First-principles data

r2SCAN+rVV10 run on C8H10N4NiO6 in #14 finished: formation enthalpy = -0.6 eV/atom